Calculated properties

post-perovskite MgSiO₃, at 300 K
functional: DFT (r2SCAN)
frequency at which the normalised accumulated lattice thermal conductivity reaches 50%: 194 cm^-1
frequency at which the normalised accumulated lattice thermal conductivity reaches 90%: 500 cm^-1

Cu₂BaO₂ in I4₁/amd, #141
functional: DFT (PBEsol)
computed Eg^dir: 1.23 eV